Crystal, Space group, Method, Mean Rb–neighbor distance (6 nearest neighbors) [Å], Mean K–neighbor distance (6 nearest neighbors) [Å]
KRbLaYTe4, "P2/m, monoclinic", r²SCAN, 3.584, 3.657